DFT results

RbNaTlSb (R3m) was studied in r2SCAN+rVV10 shifted to the HSE06 gap, where its calculated optical absorption onset relative to Eg equals 0.42 eV, its photon energy hν at the 10 per micron onset of direct absorption equals 1.46 eV, its α_dir(589 nm) equals 27 per μm and its photovoltaic efficiency limit of a 0.5 μm film from direct optical transitions equals 20.2 %.
Within r²SCAN, hexagonal Co2Ga4Zr3 (P-6) is found to have a mean atomic volume of 16.1 Å³ per atom.
monoclinic AlGaRh4Si4 (C2/m) was studied in DFT-LDA, where its D(E) averaged from about 0.4 eV below to about 0.4 eV above EF equals 0.248 states/eV per atom.
monoclinic Ac4N2OSe2 (Cm) was studied in r²SCAN, where its static dielectric constant κ equals 15.1.
1T'-MoTe2(001) on top of β-Ba2TiO4(010) was studied in r2SCAN+rVV10 (remark: this method failed a lab check: work of separation), where its work of separation equals 0.285 J/m^2.
Within HSE06 + spin-orbit coupling, n-type carriers in monoclinic Mg3Nb2O8 (C2/m) is found to have a thermopower S with 1e+18 carriers/cm³ at 900 K of -835 μV K⁻¹, a thermopower S with 1e+19 carriers/cm³ at 900 K of -636 μV K⁻¹, a thermopower S with 1e+20 carriers/cm³ at 900 K of -438 μV K⁻¹ and a thermopower S with 1e+21 carriers/cm³ at 900 K of -243 μV K⁻¹.
Within BEEF-vdW, RbTcF6 (Fm-3m) (+1% biaxial strain in the (110) plane) (remark: doubtful: the average over energy may be far from the value at the Fermi level itself, and can even change the other way) is found to have a D(E) averaged from about 0.2 eV below to about 0.2 eV above EF of 2.075 states/eV per atom.
Within HSE06 + spin-orbit coupling, n-type carriers in 1T-HfSe2 (P-3m1) is found to have a thermopower S with 1e+18 carriers/cm³ at 900 K of -548 μV K⁻¹, a thermopower S with 1e+19 carriers/cm³ at 900 K of -532 μV K⁻¹, a thermopower S with 1e+20 carriers/cm³ at 900 K of -339 μV K⁻¹ and a thermopower S with 1e+21 carriers/cm³ at 900 K of -154 μV K⁻¹.
orthorhombic Bi2Sn2Y5 (Cmce) was studied in r2SCAN+rVV10 (remark: metallic, and in good metals electrons carry most of the heat), where its bulk-to-shear modulus ratio equals 1.89, its longitudinal sound velocity equals 3.89 km s⁻¹, its shear wave velocity equals 2.17 km s⁻¹, its average speed of sound equals 2.41 km s⁻¹, its Debye temperature equals 234 K and its theoretical minimum κL equals 0.49 W/mK.
Within r²SCAN, BaCaZr2O6 (Imm2) is found to have a net spin moment of 0.00 μ_B/atom.
Within HSE, monoclinic Nb2O6Pb (C2/m) is found to have a lowest zone-center optical phonon frequency (negative if imaginary) of 47.48 cm-1.
Within r2SCAN+rVV10, Bi2Ge3Te6 (R-3m) is found to have an average Bader volume of Bi of 26.9 Å^3, an average Bader volume of Ge of 20.3 Å^3 and an average Bader volume of Te of 36.2 Å^3.
Y5Rh4In (P4/mmm) was studied in r²SCAN, where its partial DOS of Y 4d states at EF per eV and Y atom equals 0.33, its partial DOS of Rh 4d states at EF per eV and Rh atom equals 0.41, its partial DOS of In 5s states at EF per eV and In atom equals 0.036 and its partial DOS of In 5p states at EF per eV and In atom equals 0.42.
Within PET-OMat-S (machine-learned potential), tetragonal MgNScZr2 (P4/mmm) (remark: without LO-TO splitting) is found to have a highest optical phonon frequency at Γ of 508 cm-1.
Within GGA-PBEsol, tetragonal CdMg3O4 (P4/nmm) is found to have an effective mass of electrons of 0.30 m_e.
tetragonal InLaMgTe4 (I-4) was studied in r2SCAN+rVV10, where its E_form equals -1.02 eV atom⁻¹.
Within r2SCAN+rVV10, C19H19NS (P21) is found to have an energy spacing of the two uppermost valence bands of 0.00 eV.
Silicon at the aluminum position in cubic AlBa2NbO6 (Fm-3m) was studied in HSE (remark: further charges may be stable), where its charge-state transition level (+1/0) referenced to the VBM equals 3.91 eV and its charge-state transition level (+1/0) under the CBM equals 0.57 eV.
monoclinic Ga2SeTe2 (Cc) was studied in r2SCAN + spin-orbit coupling, where its Seebeck coefficient α (undoped, direction of maximum σ, T = 600 K) equals -366 μV K⁻¹, its Seebeck coefficient α (undoped, direction of maximum σ, T = 900 K) equals -569 μV K⁻¹, its Seebeck coeff. (intrinsic, 2nd most conductive direction, 600 K) equals -758 μV K⁻¹, its Seebeck coeff. (intrinsic, 2nd most conductive direction, 900 K) equals -262 μV K⁻¹, its 600 K undoped thermopower along the axis of third-highest σ equals 279 μV K⁻¹ and its 900 K undoped thermopower along the axis of third-highest σ equals 218 μV K⁻¹.
the monoclinic Fe2SSe3 (100) surface (Pm) (top layer S, then Fe, from the bulk band edges) was studied in r²SCAN, where its valence band maximum below the vacuum level equals 5.57 eV.
tetragonal MgO4Te (I-4) was studied in HSE, where its lowest zone-center optical phonon frequency (negative if imaginary) equals 85.53 cm-1.
hexagonal Cr6P4U (P-6m2) was studied in r²SCAN, where its worst-axis ρ0λ equals 72.5 ×10⁻¹⁶ Ω m².
tetragonal As3BaCu4 (P4/mmm) was studied in r²SCAN (remark: metallic, and in good metals electrons carry most of the heat), where its bulk-to-shear modulus ratio equals 2.73, its longitudinal sound velocity equals 4.01 km s⁻¹, its shear wave velocity equals 1.99 km s⁻¹, its average speed of sound equals 2.23 km s⁻¹, its Debye temperature equals 250 K and its theoretical minimum κL equals 0.63 W/mK.
Within r²SCAN, tetragonal Ga5IrTi (P4/mmm) is found to have a mean atomic volume of 16.1 Å³ per atom.